Calculated properties

Calculations on Ca4SnTe5 (space group I4/mmm) with r2SCAN and r2SCAN+rVV10 yield a high-frequency dielectric constant ε∞ of 10.9, a refractive index (RI) of 3.31, a linear birefringence of 0.874, an electronic zero-frequency reflectivity R(0) of 0.287, an electronic dipole polarizability of 58.8 Å³ per formula unit and a highest LO frequency of the IR-active modes of 215 1/cm.

With r²SCAN, we obtain for Ti5Nb5V2 (space group C2/m) a volume per atom of 17.1 Å^3/atom.

With GGA-PBEsol, we obtain for the (001) surface of MoPt2 (space group Immm) (16.5 Å film) a DOS within ~0.2 eV of EF of 0.775 states/eV per atom.

Calculations on SnLaCa2 (space group P4/mmm) with r²SCAN yield a n(La 5d) per atom summed over filled states of 2.7, an occupied La 5d band center relative to the Fermi level of -1.45 eV, a n(La 4f) per atom summed over filled states of 0.1, an occupied La 4f band center relative to the Fermi level of -1.01 eV, a n(Sn 5s) per atom summed over filled states of 1.6 and an occupied Sn 5s band center relative to the Fermi level of -7.21 eV.

Calculations on a NiAl(110)/GaF3(10-14) Schottky contact with r2SCAN+rVV10 with HSE06 band edges (remark: this method failed a lab check: a barrier's change between two metals on one substrate) yield an n-type SBH of 1.67 eV and a p-type SBH of 6.10 eV.

Calculations on stannum indium sulfide (space group R3m) with r²SCAN yield a powder SHG coefficient of 23.2 pm/V, a largest nonlinear optical coefficient d with fundamental and second harmonic polarised in the same direction of 43.2 pm/V and a Miller coefficient of 0.139 pm/V.

Calculations on HgMgTe2 (space group Pmn21) with r2SCAN+rVV10 yield an energy above the convex hull of 12 meV per atom, a cohesive energy of the solid of 2.47 eV/atom, a density of 5.86 g/cm3 and a ΔEf with SOC of -0.587 eV/atom.

Calculations on double perovskite strontium yttrium tantalate with r2SCAN+rVV10 yield a rigidity modulus of 81 GPa and a Young's modulus of elasticity of 206 GPa.

Calculations on thallium bismuth sulfide(10-17) (space group R-3m) with r2SCAN+rVV10 yield a surface energy γ of 0.39 J m⁻².

Calculations on Na2RbP (space group Fm-3m) with DD-r2SCANH yield a calculated direct band gap of 2.063 eV.

With r²SCAN, we obtain for In2MgBa3 (space group P4/mmm) an interband contribution to ε2 at 3 eV of 5.3 and an interband contribution to ε2 at 5 eV of 2.7.

Calculations on C6H11NO5 (space group P1) (external pressure of 4 GPa) with HSE06+BSE yield a binding energy E_bind of the lowest momentum-direct exciton of 2.740 eV, an excitation energy of the lowest-lying bright excitonic state of 4.901 eV and a 589 nm refractive index with excitonic contributions included of 1.716.

Calculations on Tb2Te4O11 (space group C2/c) (calculated at 300 K) with r²SCAN yield a median free path of the heat carriers of 31 nm, a thermal-conductivity-weighted median phonon group velocity of 2.3 km/s and a median phonon lifetime (heat-carrying modes) of 13 ps.

With GGA-PBEsol, we obtain for Sn4CrNb(010) (space group F222) a surface energy γ of 1.18 J m⁻².

With r²SCAN, we obtain for CdKRbTe (space group F-43m) a calculated energy band gap of 1.79 eV.

With r2SCAN+rVV10, we obtain for the Ca(OH)2(0001)/Ta(110) interface (remark: this method missed its lab check) a film k-value (static, out-of-plane) of 4.33.